First-principles data

According to r2SCAN+U, NaNiBO3 (space group C2/c) has a cell volume (24 atoms) of 234.2 Å³.
At the PBEsol level, chalcopyrite AgAlSe2 (space group I-42d) shows a cell volume of 385.2 Å³ and a number of formula units Z of 4.